Calculated properties

ferroelectric orthorhombic hafnium(IV) oxide, (Al<sub>Hf</sub> + Sc<sub>Hf</sub>) complex / hybrid DFT (HSE06) (remark: the host may rearrange around Al_Hf–Sc_Hf(0); the host may rearrange around Al_Hf(+1); the host may rearrange around Sc_Hf(+1)) / E<sub>b</sub> (energy cost of separating the pair) for Fermi level at the host's own trapped hole's level 0.92 eV
Lu2MnO4 in P21/c / r2SCAN+U / max. atomic moment 4.17 μ_B / magnetic polarization J 0.00 T / energy of the lowest non-ferromagnetic order relative to the ferromagnetic state -35.2 meV per magnetic atom
cubic TlPt<sub>3</sub>O<sub>4</sub> in Fm-3m / DFT (r2SCAN) / Tl 6s orbital occupancy per atom 1.5 / mean energy of the filled thallium 6s states measured from the valence band edge -4.32 eV / Tl 6p orbital occupancy per atom 0.9 / mean energy of the filled thallium 6p states measured from the valence band edge -3.33 eV / Pt 5d orbital occupancy per atom 8.3 / mean energy of the filled platinum 5d states measured from the valence band edge -2.22 eV
monoclinic Ca<sub>2</sub>ScWO<sub>6</sub> in C2/m / r2SCAN+U / electron DOS effective mass 2.2 m0 / CB effective density of states at 300 K 7.9e+19 per cm³ / energy separation to the next conduction band of the same spin 0.11 eV / m<sub>h</sub> 6.2 m0 / m<sub>dh</sub>* 12 m0 / N<sub>V</sub> (300 K) 1e+21 per cm³
triclinic strontium metagermanate in P-1, point defect N<sub>O</sub>, site 2i at 0.31 0.63 0.67 / r2SCAN with HSE06 band edges / (+3/+1) charge transition level above the VBM 0.91 eV / (+3/+1) charge transition level below the CBM 4.34 eV / (+1/0) charge transition level above the VBM 1.60 eV / (+1/0) charge transition level below the CBM 3.65 eV / (0/−1) charge transition level above the VBM 2.35 eV / (0/−1) charge transition level below the CBM 2.89 eV
orthorhombic Ba<sub>3</sub>Bi<sub>2</sub> in Pnma, temperature: 300, bands: hse06, carriers: holes, doping: 19 / r2SCAN's bands fitted to HSE06's (with spin-orbit coupling) / band-gap energy of the bands employed, from HSE06 with spin-orbit coupling (SOC) 0.32 eV
monoclinic TiSn(PO<sub>4</sub>)<sub>2</sub> in P2<sub>1</sub>/m / r2SCAN+rVV10 / bulk modulus 56 GPa
rhombohedral Mn<sub>2</sub>ZnC in R3m / DFT (r2SCAN) / V<sub>zz</sub> at the Zn nucleus -6.14 ×10²¹ V/m² / Zn quadrupolar asymmetry parameter η<sub>Q</sub> 0.00 / abs(C<sub>Q</sub>) for Zn 18.1 MHz / highest Zn NQR frequency 5.43 MHz / V<sub>zz</sub> at the C nucleus 0.47 ×10²¹ V/m² / C quadrupolar asymmetry parameter η<sub>Q</sub> 0.00
tetragonal Ta<sub>2</sub>TeSe<sub>8</sub> in I422 / r2SCAN+rVV10 / N(E<sub>F</sub>) with SOC 0.09 per eV per atom
tetragonal Ag<sub>4</sub>SnSe<sub>5</sub> in I4/m / r2SCAN+SOC / density of electronic states g(E) within roughly 0.4 eV on either side of the Fermi level 0.420 states/eV per atom
BiSbTe3 in R3m / r2SCAN+rVV10 with HSE06 band edges / p-type doping limit above the VBM -0.22 eV / depth of the n-type pinning level below E<sub>C</sub> 0.17 eV
P-6m2 MoP(10-11) on R-3c Al2O3(0001) / r2SCAN+rVV10 with HSE06 band edges (remark: this method failed a lab check: a barrier's change between two metals on one substrate) / Schottky barrier Φ<sub>n</sub> 4.67 eV / Schottky barrier Φ<sub>p</sub> 3.53 eV